Computed values

Q: What does DFT-HSE06 give for InAlAgLiS4 (I-4)?
A: The conventional cell volume (Z = 2) is 353.6 Å³.

Q: What does DFT (LDA) give for NaCdP (P63/mmc)?
A: The conventional cell volume is 126.3 Å³ and the number of atoms in the cell is 6.

Q: What does optB88-vdW give for B2 RhZr?
A: The conventional cell volume (2 atoms) is 35.59 Å³.

Q: What does MACE-MPA-0 (machine-learned potential) give for FePtCo4 (Pmm2)?
A: The conventional cell volume (6 atoms) is 72.88 Å³.

Q: What does SevenNet-0 (machine-learned potential) give for InSc2N3 (I4/mmm)?
A: The conventional cell volume (12 atoms) is 143.5 Å³.

Task: estimate the DFT-r2SCAN result for Pd2HfP2 (P-3m1).
Answer: conventional cell volume 81.78 Å³ and number of formula units Z 1

Q: What does r2SCAN0 give for Sb5O7I (P21/c)?
A: The conventional cell volume (52 atoms) is 1036 Å³.

Task: estimate the DFT-PBE result for cubic Laves phase LaMg2.
Answer: conventional cell volume 676.5 Å³, number of atoms in the cell 24 and volume per atom 28.19 Å³